Formula; Space group; Functional; Remark; ΔE_f [eV per atom]
InCrF3; C2/m, No. 12; r2SCAN+U+rVV10; -; -2.3
AgHg2GaS4; I-42m, No. 121; DFT-LDA; -; -0.4
Ba3Ti3O6(BO3)2; P-62m, No. 189; HSE; -; -3.1
HfRhPb; Pnma, No. 62; HSE; -; -0.5
FeIn2O4; I4_1/amd, No. 141; r2SCAN+U; -; -1.8
HgHF3; P2_1/c, No. 14; r²SCAN; -; -1.6
Mo2Pd3Pt4; C2/m, No. 12; r²SCAN; -; -0.2
FeCo4Al5; P4/mmm, No. 123; TM; doubtful: it includes the strain energy of another functional's geometry; -0.6
PbZrSn2O7; P21/m; MACE-MPA-0 (machine-learned potential); -; -2.1
LaZrPt2Ge2; P-3m1; r²SCAN; -; -1.1
Sc2SnTeSe4; P1, No. 1; GGA-PBEsol; -; -0.9
La2YCd; P4/mmm; PET-OMAD-S (machine-learned potential); -; -0.2
TiMo2Ga; P4/mmm, No. 123; r2SCAN+SOC; -; -0.2
Sr2Ni2Ge; C2/c, No. 15; r²SCAN; -; -0.3
CoFeSe4; P2_1/c, No. 14; r²SCAN; -; -0.3
YNb2Ru5B2; Cmmm, No. 65; r²SCAN; -; -0.5